First-principles data

Ca6Pt2N (P21/c) by r2SCAN → stiffness matrix element C11 65.2 GPa, stiffness matrix element C12 31.8 GPa, stiffness matrix element C13 25.9 GPa, stiffness matrix element C22 68.6 GPa, stiffness matrix element C23 37.9 GPa, stiffness matrix element C33 59.7 GPa